Simulation summary

Mn3Li5P4O16 (Pm) by PBE+U => unit cell volume (28 atoms) 301.6 Å³
Na4Sn4C6O12F6 (P-1) by r²SCAN => unit cell volume 442.2 Å³, number of atoms in the cell 32
SrBaSO (I-4m2) by SG4 => conventional cell volume (Z = 4) 390.2 Å³
AuBa2SbTe4 (Pmmm) by r²SCAN => conventional cell volume (Z = 1) 301.3 Å³